Task: estimate the r²SCAN with HSE06 band edges result for O vacancy in orthorhombic LaGaO3 in Pnma (site 8d at 0.23 0.54 0.73, in the growth that favours it most) (remark: further charges may be stable).
Answer: formation energy with the Fermi level at midgap 0.67 eV